According to HSE, monoclinic CdHg3SSe2Te (space group Cm, no. 8) has a volume of the unit cell of 476.2 Å³ and a number of atoms in the cell of 16.